{"compound": "C9H7Br2NO2", "space_group": "#9", "method": "r2SCAN+rVV10", "ΔE_hull [meV/atom]": 347, "cohesion energy [eV atom⁻¹]": 4.84, "mass density [g/cm3]": 2.23}
{"compound": "Li3PO4(110)–Cu(111) interface", "method": "r2SCAN+rVV10", "remark": "this method failed a lab check: a work of adhesion's change between two substrates", "work of separation [J m-2]": 0.48, "metal–substrate work of adhesion Wa (not exceeding 2σ_metal) [J m-2]": 0.48, "equilibrium wetting angle θeq [deg]": 138}
{"compound": "Pt8SrBaB2", "space_group": "#191", "method": "DFT (r2SCAN)", "plasma energy [eV]": 3.63, "RMS Fermi velocity [×10⁵ m/s]": 4.49, "product of electrical resistivity ρ and carrier mean free path λ [×10⁻¹⁶ Ω m²]": 18.0, "minimum unscreened plasma frequency [eV]": 2.78, "maximum plasma energy ħω_p [eV]": 4.91, "product of resistivity and electron mean free path along the most favourable axis [×10⁻¹⁶ Ω m²]": 10.7}
{"compound": "GaAs0.75Sb0.25/Al0.25Ga0.75As on GaAs0.75P0.25(001)", "method": "HSE06 with spin–orbit coupling", "barrier height for electrons going from GaAs0.75Sb0.25 to Al0.25Ga0.75As [eV]": 0.154, "barrier height for holes going from GaAs0.75Sb0.25 to Al0.25Ga0.75As [eV]": 0.544, "calculated band gap of GaAs0.75Sb0.25 [eV]": 0.974, "calculated band gap of Al0.25Ga0.75As [eV]": 1.67}
{"compound": "matlockite-type SrClF", "space_group": "P4/nmm", "method": "PBE0", "K0 [GPa]": 50, "observed": "bulk modulus = 61 GPa"}
{"compound": "Pt3V", "space_group": "#221", "system": "treated as non-magnetic", "method": "DFT (r2SCAN)", "calculated electronic band gap [eV]": 0.00}
{"compound": "Ce15B8N25", "space_group": "#167", "method": "PBE0", "calculated electronic band gap [eV]": 1.09}
{"compound": "Ag8Sr3", "space_group": "#71", "method": "DFT (r2SCAN)", "reflectance at 450 nm [%]": 66, "reflectance at 550 nm [%]": 67, "reflectance at 633 nm [%]": 67, "reflectance at 650 nm [%]": 68}
{"compound": "InPd5Sc2", "space_group": "#55", "method": "DFT (r2SCAN)", "mean atomic volume [A^3/atom]": 16.5}
{"compound": "InZn2F8", "space_group": "#2", "method": "r2SCAN with spin–orbit coupling", "orbital moment of Zn with magnetisation in the [−0.62 1 0.27] direction [Bohr magnetons]": 0.008, "orbital moment of Zn with magnetisation in the [1 0.05 0.53] direction [Bohr magnetons]": 0.008}
{"compound": "monoclinic ScOF", "space_group": "P21/c", "system": "temperature: 300, grain: 20, mass of: Sc, mass: 91.2", "method": "Boltzmann equation in the hybrid HSE06, with Sc's mass set to 91.2", "direction-averaged κL (20 nm grains, 300 K, HSE06 phonon BTE, one element's mass modified) [W m-1 K-1]": 3.82}
{"compound": "Ag2SiP2", "space_group": "#122", "system": "CB electrons", "method": "HSE06 with spin–orbit coupling", "max. power factor/τ (T = 300 K) [×10¹⁰ W/(m K² s)]": 3.4, "max. power factor/τ (T = 600 K) [×10¹⁰ W/(m K² s)]": 8.0, "max. power factor/τ (T = 900 K) [×10¹⁰ W/(m K² s)]": 13}
{"compound": "V2CrCo", "space_group": "P4/mmm", "method": "DFT (r2SCAN)", "remark": "metallic, and in good metals electrons carry most of the heat", "Pugh's ratio B/G": 1.80, "longitudinal acoustic velocity [km s⁻¹]": 6.43, "transverse sound velocity [km s⁻¹]": 3.63, "average sound speed v_avg [km s⁻¹]": 4.04, "Debye temp. [K]": 523, "minimum lattice thermal conductivity [W m-1 K-1]": 1.4}
{"compound": "Mg2ScUO6", "space_group": "R3", "method": "r2SCAN+U", "effective mass of electrons [m_0]": 8.50}
{"compound": "YO(NO3)", "space_group": "Pcca", "method": "the RPA on parting layers (on PBEsol's orbitals, with r2SCAN+D4's spacing and relaxation)", "RPA exfoliation energy [meV Å⁻²]": 9.7}
{"compound": "Ba2Mn2O5", "space_group": "Pbam", "method": "r2SCAN+U", "magnetization M [Bohr magnetons per atom]": 0.00}
{"compound": "Ca2SiN2", "space_group": "#64", "method": "DFT (r2SCAN)", "C11 [GPa]": 160, "C12 [GPa]": 54.4, "C13 [GPa]": 42.8, "C22 [GPa]": 191, "C23 [GPa]": 54.3, "C33 [GPa]": 167}
{"compound": "scandium chloride (ScCl3)", "space_group": "#148", "method": "r2SCAN+rVV10", "square root of the c-axis mean-square displacement (MSD) of Sc at 298 K [Å]": 0.147, "root-mean-square displacement of scandium perpendicular to the c axis at 298 K [Å]": 0.139, "square root of the c-axis mean-square displacement (MSD) of Cl at 298 K [Å]": 0.150, "root-mean-square displacement of chlorine perpendicular to the c axis at 298 K [Å]": 0.161}
{"compound": "SbSe2", "space_group": "#164", "system": "two-dimensional (2D) nanosheet, layer count 3", "method": "r2SCAN+rVV10", "cleaving energy [J m-2]": 0.33}
{"compound": "Sn2LaBa3O9", "space_group": "#164", "method": "DFT (r2SCAN)", "mean atoms-in-molecules (AIM) basin volume for Ba [Å³]": 23.9, "mean atoms-in-molecules (AIM) basin volume for La [Å³]": 17.0, "mean atoms-in-molecules (AIM) basin volume for Sn [Å³]": 9.7, "mean atoms-in-molecules (AIM) basin volume for O [Å³]": 14.5}
{"compound": "SrV2O6(100)/Ge2Sb2Te5(0001) interface", "method": "r2SCAN+rVV10 with HSE06 band edges", "barrier height for holes going from SrV2O6 to Ge2Sb2Te5 [eV]": -3.80, "barrier height for electrons going from Ge2Sb2Te5 to SrV2O6 [eV]": 0.0735}
{"compound": "Na3MoO3N", "space_group": "Pmn21", "method": "DFT (r2SCAN)", "ΔE_hull [meV/atom]": 0.0, "cohesion energy [eV atom⁻¹]": 4.49, "mass density [g/cm3]": 3.00}
{"compound": "I41/amd TiO2(112) on F-43m SiGe(110), fit 2", "method": "r2SCAN+rVV10", "work of separation [J m-2]": 1.44, "shortest film–substrate distance [Å]": 1.67, "interface dipole barrier [eV]": 0.137}
{"compound": "Sr3BiRhO6", "space_group": "R-3c", "system": "at 600 K", "method": "DFT (r2SCAN)", "phonon frequency below which 50% of the heat is carried for a grain size of 100 nm [cm-1]": 61, "phonon frequency below which 90% of the heat is carried for a grain size of 100 nm [cm-1]": 230}